We ran r2SCAN on LiY$_{16}$Si$_{31}$ (space group Fmm2, no. 42) and found that its cell volume V (Z = 4) is 3665 Å³ and its volume per atom is 19.09 Å³. We ran PBEsol on Ta$_4$Al$_{23}$ (space group P6$_3$/mmc, no. 194) and found that its volume of the unit cell is 922.6 Å³, its number of formula units Z is 2 and its volume per atom is 17.08 Å³. We ran r2SCAN on K2PdP2 (space group Cmcm) and found that its cell volume (Z = 4) is 491.8 Å³. When WC-type MoN (space group P-6m2) is calculated with MACE-MPA-0 (machine-learned potential), the cell volume (Z = 1) is 19.84 Å³ and the volume per atom is 9.922 Å³. When 1T-hafnium diselenide is calculated with PET-OMat-S+D3(BJ) (machine-learned potential), the cell volume (Z = 1) is 72.84 Å³. When PtSiS (space group P2$_1$3, no. 198) is calculated with HSE06, the cell volume V is 192.7 Å³ and the number of atoms in the cell is 12. When Sr$_2$AsN$_2$ (space group C2/m, no. 12) is calculated with r2SCAN, the unit cell volume (Z = 2) is 231.9 Å³. When fcc zirconium is calculated with r2SCAN, the unit cell volume is 93.31 Å³, the number of atoms in the cell is 4 and the volume per atom is 23.33 Å³. When Cd$_4$Mn$_2$S$_3$Se$_3$ (space group P3m1, no. 156) is calculated with PET-OMat-S (machine-learned potential), the volume of the unit cell is 319.0 Å³, the number of formula units Z is 1 and the volume per atom is 26.58 Å³. We ran PBEsol on MgCdPd$_3$Si (space group R3m, no. 160) and found that its conventional cell volume (hexagonal axes, 18 atoms) is 285.9 Å³. We ran PET-OMat-S (machine-learned potential) on cubic calcium fluoride and found that its cell volume (12 atoms) is 167.9 Å³. We ran r2SCAN on NbNi (space group P4/mmm) and found that its unit cell volume is 28.04 Å³ and its number of atoms in the cell is 2.